DFT results

- Ti2CdI4 (C2/m), +1.6% biaxial strain in the (001) plane: r2SCAN total energy per atom referenced to zero strain 1.452 meV per atom, direction-averaged in-plane stress σip (positive for tension) 0.505 GPa
- monoclinic VW₂CN₂ (C2, #5), 15 GPa: PBEsol lowest zone-centre optic mode frequency (negative when imaginary) 237.1 cm-1
- Mn5Pt2S12 (I41/amd): r2SCAN atomic volume 19 Å³/atom
- cubic lead monotelluride (Pm3̄m, #221): r2SCAN+rVV10 normalized first moment of the occupied Te 5p projected density of states about EF -2.01 eV
- rhombohedral aluminium diboride (R3̄m, #166): G0W0@r2SCAN G0W0 electron lifetime at 2 eV 8.9 fs, G0W0 electron inelastic mean free path at 2 eV 7.3 nm, G0W0 electron inelastic mean free path at 5 eV 3.4 nm, G0W0 quasiparticle lifetime of holes 2 eV below the Fermi level 5.5 fs, inelastic scattering length of holes at 2 eV in the G0W0 approximation 4.7 nm
- orthorhombic Pt₂AuIn (Pmmm, #47): r2SCAN EFG Vzz (In) -5.46 ×10²¹ V/m², asymmetry parameter of the electric field gradient at In 0.42, unsigned quadrupole coupling constant (QCC) of In 102 MHz, highest ν_NQR(In) 16.7 MHz
- hexagonal VB₂(101̄2)/tetragonal BaS₃(001) stack: r2SCAN+rVV10 (remark: this method failed a lab check: work of separation) work per unit area to separate the interface into two free surfaces 3.24 J/m2
- orthorhombic MgSn₂O₅ (Cmcm, #63), Mg self-interstitial (Mgᵢ), at the allowed chemical potentials that minimize its formation energy: r2SCAN with HSE06 band edges (remark: further charges may be stable) formation energy with the Fermi level at midgap -1.55 eV
- cobalt blue (CoAl₂O₄), 300 K: r2SCAN+U third- to second-order force ratio F3/F2 in percent at classical thermal displacements 12, % of heat-carrying phonon scattering from 4ph processes 3, Wigner coherence term as a percentage of total κL 3
- hexagonal TaCuSi (P6₃/mmc, #194): optB86b-vdW (remark: doubtful: it includes the strain energy of another functional's geometry) formation energy per atom -0.2 eV atom⁻¹
- orthorhombic lanthanum yttrium sulfide (Pnma, #62): r2SCAN m*_DOS (electrons) 0.47 mₑ, Nc at 300 K 8.2e+18 cm⁻³, energy separation to the next conduction band 0.47 eV, hole effective mass 1.1 mₑ, mh* (DOS) 2.3 mₑ, effective density of states for holes at T = 300 K 8.5e+19 cm⁻³
- cubic CuNiCo₄S₈ (F4̄3m, #216): r2SCAN D(EF) 0.42 per eV per atom
- trigonal Li₂Pt(IO₃)₆ (P3, #143), C at the O position (C_O), Wyckoff 3d, x = 0.53, y = 0.39, z = 0.32: DD-RSH-CAM charge-state transition level (+2/0) referenced to the VBM 2.45 eV, charge-state transition level (+2/0) under the CBM 2.46 eV, charge-state transition level (0/-1) referenced to the VBM 3.66 eV, charge-state transition level (0/-1) under the CBM 1.24 eV, charge-state transition level (-1/-2) referenced to the VBM 3.98 eV, charge-state transition level (-1/-2) under the CBM 0.93 eV
- orthorhombic Na₃Sr₃Zn₃BiAs₂ (Imm2, #44): r2SCAN+D4 conduction-band effective mass 0.27 mₑ
- rhombohedral RhAuGe₂ (R3̄m, #166): r2SCAN plasma frequency ωp 3.04 eV, square root of the mean-square Fermi velocity 3.14 ×10⁵ m/s, ρλ 18.8 ×10⁻¹⁶ Ω m², ħω_p,min 2.85 eV, largest principal plasma frequency 3.13 eV, ρ0λ along the best axis 17.9 ×10⁻¹⁶ Ω m²
- zincblende cadmium(II) telluride, Mn interstitial migration, q = +2, unpaired electrons: 5: RPA+ on HSE06's orbitals (remark: The lowest form's or the saddle's largest moves, in the smaller cell and then in HSE06, add up to over 0.8 Å, so HSE06's value is less sure; this method missed its lab check) 3D migration barrier 0.56 eV
- tetragonal La₂Pt₄CuGe₃ (P4̄m2, #115): r2SCAN La 5d PDOS at EF (states/eV/La atom) 0.51, La 4f PDOS at EF (states/eV/La atom) 0.065, Pt 5d PDOS at EF (states/eV/Pt atom) 0.30, Cu 3d PDOS at EF (states/eV/Cu atom) 0.11, Ge 4s PDOS at EF (states/eV/Ge atom) 0.030, Ge 4p PDOS at EF (states/eV/Ge atom) 0.36
- monoclinic Mg₂ZrO₄ (C2/m, #12), n-type carriers: HSE06+SOC Seebeck coefficient at 900 K and a carrier concentration of 1e+18 cm⁻³ -662 μV/K, Seebeck coefficient at 900 K and a carrier concentration of 1e+19 cm⁻³ -465 μV/K, Seebeck coefficient at 900 K and a carrier concentration of 1e+20 cm⁻³ -275 μV/K, Seebeck coefficient at 900 K and a carrier concentration of 1e+21 cm⁻³ -126 μV/K
- monoclinic C₁₆H₁₇NO₄SZn (P2₁, #4): r2SCAN+rVV10 formation energy per atom -0.3 eV atom⁻¹
- tetragonal ordered CuGa₀.₅Al₀.₅S₂ (101) surface (I4̄, #82): r2SCAN+rVV10 surface formation energy 0.7 J/m2
- Cu(001) bonded to HfN(001): r2SCAN+rVV10 reversible work per unit area to separate the interface into two free surfaces 2.66 J/m2, work of adhesion (limited to the metal's work of cohesion) 2.66 J/m2, contact angle θ 71.4 deg, interfacial distance 2.34 angstrom
- orthorhombic InAsS₃ (Cmc2₁, #36), interstitial Ag atom (Agᵢ): r2SCAN+rVV10, against HSE06's band edges depth of the donor charge transition level from the CBM 0.21 eV, acceptor CTL w.r.t. VBM 1.29 eV, min(ET − EV, EC − ET) for the deepest defect level 0.21 eV
- monoclinic PmSeCl (P2₁/m, #11): r2SCAN+rVV10 effective mass of holes in the a direction 0.23 mₑ, hole effective mass along b 0.62 mₑ
- YSc5In4 (P4/mmm): r2SCAN In 5p orbital occupancy per atom 2.5, normalized first moment of the occupied In 5p projected density of states about EF -2.53 eV
- cubic diberyllium carbide (Fm3̄m, #225): r2SCAN+rVV10 total magnetic moment per atom 0.0 μB per atom
- hexagonal Hf₅PdSb₃ (P6₃/mcm, #193): r2SCAN Hf 5d PDOS at EF (states/eV/Hf atom) 0.86, Pd 4d PDOS at EF (states/eV/Pd atom) 0.11, Sb 5s PDOS at EF (states/eV/Sb atom) 0.015, Sb 5p PDOS at EF (states/eV/Sb atom) 0.087
- trigonal ordered In₀.₂₅Ga₀.₇₅N (P3m1, #156), 300 K: r2SCAN a-axis κph within one 100 nm crystallite 39 W/(m·K), lattice thermal conductivity κL of an individual 100 nm crystallite along the b axis 39 W/(m·K), grain-interior phonon thermal conductivity parallel to c at 100 nm grain size 14 W/(m·K)
- Hf2NbRu2Cu (P4mm): PET-OMat-S (machine-learned potential) formation energy per atom -0.4 eV atom⁻¹
- SrAl2GeO6 (C2/c), Ni on Al's site: r2SCAN with HSE06 band edges charge-state transition level (+1/0) referenced to the VBM 0.91 eV, charge-state transition level (+1/0) under the CBM 4.71 eV, charge-state transition level (0/-1) referenced to the VBM 3.02 eV, charge-state transition level (0/-1) under the CBM 2.59 eV
- rhombohedral PtPdNi₂ (112̄0) surface (R3m, #160), 6.7 Å thin film: EAM (force field) surface formation energy 2.2 J/m2
- tetragonal MnZn₃Te₄ (P4̄2m, #111), under biaxial strain of +1.6% in the (110) plane: PET-OMat-S+D3(BJ) (machine-learned potential) highest zone-center phonon frequency of the computed cell 211.5 cm-1, total energy per atom referenced to zero strain 3.790 meV per atom, direction-averaged in-plane stress σip (positive for tension) 1.296 GPa
- monoclinic MnCr₂Se₄ (C2/m, #12): Boltzmann equation in r2SCAN (remark: without scattering by spins) r2SCAN Boltzmann-transport lattice thermal conductivity anisotropy (highest/lowest direction) at 300 K 2.35, lowest directional κL at 300 K (r2SCAN, phonon BTE) 2.51 W/(m·K), average lattice thermal conductivity at 300 K (r2SCAN) 4.21 W/(m·K)